DFT results

[r2SCAN] hexagonal Y3Mg3Ir2Pd (#189): volume = 20.8 Å³ per atom
[r2SCAN+U] CoScO3 (Pnma): distance to the next valence band = 0.00 eV